{"formula": "AlGe2As", "sg": "Pmn21", "xc": "r²SCANh", "net moment [μB/formula unit]": 0.00}
{"formula": "AsSn3V12", "sg": "Pmmm", "xc": "r²SCAN", "net moment per formula unit [μB]": 0.00}
{"formula": "HfMoO8Ti2", "sg": "Cmm2", "xc": "GGA-PBE", "remark": "another spin order may be lower", "magnetic moment [μB/formula unit]": 2.00}
{"formula": "AgP2S2Ta2W", "sg": "P-6m2", "xc": "GGA-PBEsol", "net magnetic moment [μB per formula unit]": 0.00}
{"formula": "TiAg2", "sg": "Cmcm", "xc": "OFR2", "remark": "not the ground state", "net magnetic moment [μB/formula unit]": 0.67}
{"formula": "MnSe4Tl2", "sg": "I-42d", "xc": "r²SCAN", "total magnetic moment [μB per formula unit]": 0.00}
{"formula": "Sr2FeMoO6", "sg": "P4/mmm", "xc": "HSE", "remark": "doubtful; other calculations of this phase find no net moment", "magnetic moment [μB per formula unit]": 4.00}
{"formula": "BeMnTi2", "sg": "Fm-3m", "xc": "r²SCAN", "net moment [μB/formula unit]": 0.00}
{"formula": "B12Ni5V3", "sg": "Pm", "xc": "r²SCAN", "net moment [μB/formula unit]": 0.00}
{"formula": "Ti2BO", "sg": "P-6m2", "xc": "r²SCAN", "magnetic moment [μB/formula unit]": 0.00}
{"formula": "Ag2Mo3O16Te3", "sg": "C2", "xc": "r²SCAN", "net moment per formula unit [μB]": 0.00}
{"formula": "TiVRh4Ga2", "sg": "P4/mmm", "xc": "GGA-PBE", "net magnetic moment [μB/formula unit]": 1.96}
{"formula": "Au2Cr", "sg": "I4/mmm", "xc": "BLYP", "total magnetic moment [μB/formula unit]": 0.00}
{"formula": "spinel Cr2S4Zn", "sg": "Fd-3m", "xc": "GGA-PBE", "net moment [μB/formula unit]": 6.00}
{"formula": "InLiPtZr", "sg": "F-43m", "xc": "r²SCAN", "net magnetic moment [μB/formula unit]": 0.00}
{"formula": "Al4Cr3Mn4Mo4W", "sg": "P-43m", "xc": "DFT-LDA", "remark": "another spin order may be lower", "magnetic moment per formula unit [μB]": 6.10}